Simulation summary

| Formula | Symmetry | Case | Functional | Remark | Result |
|---|---|---|---|---|---|
| hexagonal Li$_3$Ru | P6$_3$/mmc | keeping the Mg$_3$Ru lattice | r2SCAN | - | density of electronic states g(E) within roughly 0.2 eV on either side of the Fermi level 0.841 states/eV per atom; spin polarization around the Fermi energy -63.17 %; maximum local spin moment 1.790 μB |
| tetragonal Cr$_2$FeRh$_9$ | P4/mmm | - | r2SCAN | - | magnetic moment 0.01 μB/atom |
| orthorhombic Ca$_2$GeO$_4$ | Fddd | p-type transport | HSE06 with spin–orbit coupling | - | maximum power factor divided by relaxation time at 300 K 14 ×10¹⁰ W/(m K² s); maximum power factor divided by relaxation time at 600 K 22 ×10¹⁰ W/(m K² s); maximum power factor divided by relaxation time at 900 K 24 ×10¹⁰ W/(m K² s) |
| monoclinic Si(PO$_4$)(OH) | C2/c | negative charge carriers (e⁻) | HSE06 with spin–orbit coupling | - | thermopower at 300 K for a doping level of 1e+18 cm⁻³ -399 μV/K; thermopower at 300 K for a doping level of 1e+19 cm⁻³ -209 μV/K; thermopower at 300 K for a doping level of 1e+20 cm⁻³ -66 μV/K |
| rhombohedral Ca$_4$Ag$_2$Sn | R-3m | - | r2SCAN | - | calculated band gap E$_g$ 0.00 eV |
| orthorhombic CrV$_2$C | Cmcm | - | r2SCAN | - | D$_{calc}$ 6.679 g/cm^3; mean nearest-neighbour distance 2.148 Å; a-axis lattice constant 2.914 Å; b 8.306 Å; unit-cell parameter c 6.817 Å; mean bond length at the Cr site for 15-fold coordination 2.622 Å |
| hexagonal HfTaMn$_4$ | P-6m2 | - | r2SCAN | - | D$_{calc}$ 10.68 g/cm^3; formation energy with respect to competing phases 2 meV/atom; cohesive energy E$_c$ 4.68 eV atom⁻¹; DOS at the Fermi level 0.50 per eV per atom |
| tetragonal Be$_4$Te$_3$Se | P-4m2 | I incorporated on the Te sublattice (ITe), Wyckoff 2f, x = 0.5, y = 0.5, z = 0.26, most favourable chemical potentials for this defect | r²SCAN with HSE06 band edges | - | E$_{form}$ at the VBM (q = +1) -0.08 eV; E$_{form}$ at the VBM (q = -1) 4.50 eV |
| tetragonal Ag$_2$MgSnTe$_4$ | I-42m | negative charge carriers (e⁻) | HSE06 with spin–orbit coupling | - | maximum power factor per unit relaxation time (PF/τ) for Seebeck magnitudes ≥ 100 μV/K at 300 K 1.6 ×10¹⁰ W/(m K² s) |
| CsMo(AsO4)2 | P-1 | - | r²SCAN+U | - | magnetization 0.056 T |
| monoclinic CaCoF$_5$ | P2$_1$/c | - | r²SCAN+U | - | mean atomic volume 13.9 Å^3/atom |
| Mn2CoGe2 | Pnma | - | r2SCAN | - | magnetic moment 1.54 μB/atom |
| orthorhombic NaCdVO$_4$ | Cmcm | p-type transport | HSE06 with spin–orbit coupling | - | maximum power factor divided by relaxation time at 300 K 10 ×10¹⁰ W/(m K² s); maximum power factor divided by relaxation time at 600 K 27 ×10¹⁰ W/(m K² s); maximum power factor divided by relaxation time at 900 K 37 ×10¹⁰ W/(m K² s) |
| SrCu2AlSi | Imm2 | - | r2SCAN | - | V$_{zz}$(Sr) 3.12 ×10²¹ V/m²; quadrupole asymmetry parameter for strontium 0.73; abs(C$_Q$) for Sr 23.0 MHz; highest nuclear quadrupole resonance frequency of strontium 3.66 MHz; V$_{zz}$(Al) -1.09 ×10²¹ V/m²; quadrupole asymmetry parameter for aluminum 0.41 |
| Mg2Si2PSb3 | C2 | - | PBEsol | doubtful | ε(0) 14.6 |
| rhombohedral La$_2$Fe$_{17}$B$_3$ | R-3m | - | PBE | - | a-axis lattice constant 8.888 Å; unit-cell parameter c 12.49 Å |
| tetragonal Ta$_2$V$_2$WCr | P4mm | - | HSE12 | - | density of electronic states g(E) within roughly 0.4 eV on either side of the Fermi level 0.770 states/eV per atom |
| monoclinic BaSrIn | C2/m | - | r2SCAN | - | Drude plasma frequency 1.08 eV; r.m.s. Fermi speed 2.42 ×10⁵ m/s; ρ$_0$ × λ 113 ×10⁻¹⁶ Ω m²; lowest Drude plasma frequency 0.77 eV; ω$_p$,max 1.49 eV; resistivity–mean free path product along the best axis 64.4 ×10⁻¹⁶ Ω m² |
| wurtzite AlN | - | Be–Ca defect pair (BeAl–CaAl) | PBE0 | the host may rearrange around Be_Al–Ca_Al(+2); the host may rearrange around Be_Al–Ca_Al(+1) | charge-state transition level (2+/+) referenced to the VBM 0.45 eV |
| Fe3Pu(BO3)4 | C2 | - | r²SCAN+U | - | magnetic moment 0.00 μB/atom |
| Sr2Au3ZnGe4 | P-4m2 | - | r2SCAN | metallic, and in good metals electrons carry most of the heat | electronic contribution to the thermal conductivity at 300 K (Wiedemann–Franz law) 24 W/m-K; B/G ratio 3.18; compressional wave velocity 3.55 km/s; transverse sound velocity 1.67 km/s; average sound velocity 1.88 km/s; Debye temperature (Θ$_D$) 202 K; minimum phonon thermal conductivity 0.50 W/m-K |
| cubic perovskite SrSiO$_3$ | - | 300 K | r2SCAN | - | upper cut-off frequency enclosing 50% of the integrated spectral thermal conductivity κ(ω) 131 1/cm; upper cut-off frequency enclosing 90% of the integrated spectral thermal conductivity κ(ω) 379 1/cm |
| orthorhombic RbSbTeO$_6$ | Imma | - | r2SCAN | - | calculated band gap E$_g$ 1.78 eV |
| monoclinic PtP$_2$S$_6$ | C2 | - | r²SCAN+rVV10 and r²SCAN | - | ν of the strongest IR band 584 1/cm; integrated molar absorption coefficient of the strongest IR band 431 km/mol; ΣI_IR 1866 km/mol; highest polar LO phonon frequency 601 1/cm |
| trigonal Si$_2$TiS$_3$Se$_3$ | P3m1 | - | optPBE-vdW | - | formation enthalpy -0.73 eV atom⁻¹ |
| trigonal Cd$_3$Se$_2$Te | P3m1 | under biaxial strain of +3% in the (0001) plane, other dimensions fixed | SevenNet-0 (machine-learned potential) | - | lowest q = 0 optical phonon frequency ν$_{opt}$ (minus sign if imaginary) 19.84 1/cm |
| monoclinic Ca$_2$Ru$_2$B$_2$C | C2/m | - | r2SCAN | - | elastic modulus c$_{46}$ 5.1 GPa |
| monoclinic Ag$_3$SbSe$_2$S$_2$ | C2 | interstitial H (H$_{i}$), growth conditions giving the lowest defect formation energy | r²SCAN+rVV10 with HSE06 band edges | - | E$_{form}$ at the VBM (q = +1) 0.50 eV; E$_{form}$ at the VBM (q = 0) 1.39 eV; E$_{form}$ at the VBM (q = -1) 2.30 eV |
| alpha-NbO(PO$_4$) | - | - | r2SCAN | - | VBM shift per unit temperature at 300 K excluding lattice expansion 0.41 meV/K; fixed-lattice zero-point renormalisation of the valence band edge 316 meV; electron–phonon renormalisation of the valence band maximum at 300 K with fixed lattice parameters 385 meV |
| orthorhombic B$_3$AlNP$_3$ | Amm2 | - | GAM | - | mean atomic volume 11.7 Å^3/atom |
| HfZrNiSi2 | C2/m | - | r2SCAN | metallic, and in good metals electrons carry most of the heat | B/G ratio 1.99; compressional wave velocity 5.91 km/s; transverse sound velocity 3.24 km/s; average sound velocity 3.61 km/s; Debye temperature (Θ$_D$) 429 K; minimum phonon thermal conductivity 1.1 W/m-K |
| DyK3F6 | P-3m1 | - | HSE06 | 4f levels left out | calculated direct band gap 8.18 eV; bandgap calculated with spin–orbit coupling (SOC) 8.16 eV |